r²SCAN+U predicts that La2CoFeO6 [R-3] has a unit-cell volume (hexagonal axes) of 347.4 Å³ and a number of formula units Z of 3. PBE+U gives Ba$_2$TiSnO$_6$ [No. 225] a unit-cell volume (40 atoms) of 555.4 Å³ and a volume per atom of 13.89 Å³.